Within r²SCAN, SrAlO(BO3) in Pccn is found to have a cell volume V (56 atoms) of 769.4 Å³. In2NAs in P-4m2 was studied in GGA-PBEsol, where its unit cell volume equals 84.58 Å³, its number of atoms in the cell equals 4 and its volume per atom equals 21.15 Å³. Within r²SCAN, CrNi2Ag in P4/mmm is found to have a unit cell volume (Z = 1) of 49.12 Å³. EuPb in P4/mmm was studied in r²SCAN, where its unit cell volume equals 62.28 Å³, its number of atoms in the cell equals 2 and its volume per atom equals 31.14 Å³. Within r2SCAN+rVV10, CaPb2 in I41/amd is found to have a volume of the conventional unit cell of 699.8 Å³ and a number of formula units Z of 8. Ba3Ga2O5F2 in I4/mmm was studied in r²SCAN, where its unit-cell volume equals 352.6 Å³ and its number of formula units Z equals 2. Within r2SCAN+rVV10, PtSi2As4 in P-1 is found to have a volume of the conventional unit cell (42 atoms) of 907.2 Å³ and a volume per atom of 21.60 Å³. Al5P3As2 in R3m was studied in PET-MAD-S 1.6 (machine-learned potential), where its cell volume (hexagonal axes, 30 atoms) equals 643.8 Å³. Cd5MgSSe5 in R3 was studied in GGA-PBEsol, where its unit cell volume (hexagonal axes, 36 atoms) equals 978.6 Å³. Within r²SCAN, Ta6CrGa2 in P-62m is found to have a unit cell volume of 150.2 Å³, a number of formula units Z of 1 and a volume per atom of 16.69 Å³. BaAu2 in P6/mmm was studied in r²SCAN, where its unit cell volume (Z = 1) equals 85.14 Å³ and its volume per atom equals 28.38 Å³. MgZnAl4O8 in F-43m was studied in r2SCAN+D3(BJ)-ATM, where its conventional cell volume equals 524.6 Å³, its number of formula units Z equals 4 and its volume per atom equals 9.368 Å³. IrSe2Br in Pca21 was studied in r2SCAN+D4, where its cell volume equals 350.9 Å³ and its number of atoms in the cell equals 16. Within r²SCAN, BeSnSiO5 in P21/m is found to have a unit cell volume (16 atoms) of 187.8 Å³. Within HSEsol+SOC, NbO in Pm-3m is found to have a unit-cell volume (Z = 3) of 72.56 Å³ and a volume per atom of 12.09 Å³. BiCuO2 in C2/m was studied in r²SCAN, where its volume of the unit cell equals 138.1 Å³, its number of atoms in the cell equals 8 and its volume per atom equals 17.26 Å³. Within r2SCAN+D3(BJ), Mo3ReS8 in Pmm2 is found to have a cell volume V (Z = 1) of 213.7 Å³ and a volume per atom of 17.81 Å³. Within GGA-PBE, WMo2 in P-3m1 is found to have a cell volume (3 atoms) of 47.65 Å³. Within r²SCAN, Mn3Fe13 in Amm2 is found to have a volume of the unit cell (32 atoms) of 386.6 Å³. Within PET-OMAD-S (machine-learned potential), Li2TlGaSe4 in C2 is found to have a unit cell volume of 397.6 Å³ and a number of atoms in the cell of 16. Within PET-OMAD-S (machine-learned potential), cubic Ca2Sn is found to have a conventional cell volume (Z = 4) of 415.9 Å³. C10H4I2 in P21/c was studied in r2SCAN+rVV10, where its volume of the unit cell (32 atoms) equals 484.5 Å³. NbS2 in P-3m1 was studied in GFN1-xTB (tight binding), where its cell volume (3 atoms) equals 45.97 Å³. AgGeNO in Pmc21 was studied in GGA-PBEsol, where its cell volume equals 118.3 Å³ and its number of formula units Z equals 2. Within r2SCAN+D3(BJ), SrGaSi in P-6m2 is found to have a volume of the conventional unit cell of 70.39 Å³ and a number of atoms in the cell of 3. Lu2AuCuGe2 in P3m1 was studied in GGA-PBEsol, where its unit cell volume (Z = 1) equals 110.3 Å³. Fe6PbSi in P4/mmm was studied in SOGGA11, where its unit cell volume (8 atoms) equals 106.3 Å³. Fe7C3 in Pnma was studied in GGA-PBEsol, where its unit cell volume (Z = 4) equals 347.2 Å³ and its volume per atom equals 8.680 Å³. wurtzite InAs in P63mc was studied in GFN1-xTB (tight binding), where its cell volume (Z = 2) equals 112.4 Å³. LaAu2Sn in R-3m was studied in r²SCAN, where its unit-cell volume (hexagonal axes, 60 atoms) equals 1449 Å³. In5P4Sb in R3m was studied in MACE-MPA-0 (machine-learned potential), where its unit cell volume (hexagonal axes) equals 851.7 Å³ and its number of formula units Z equals 3. BaSrAsI in R3m was studied in r²SCAN, where its volume of the conventional unit cell (hexagonal axes, 12 atoms) equals 469.6 Å³.